Computed values

RPBE run on ordered ZnSe0.75Te0.25 (Amm2, No. 38) (remark: doubtful: it includes the strain energy of another functional's geometry) finished: formation energy per atom = -0.58 eV/atom